Simulation summary

1. SnSi3C2Ge2 (space group Cmm2, no. 35): PET-OMAD-S (machine-learned potential) cell volume 260.0 Å³, number of atoms in the cell 16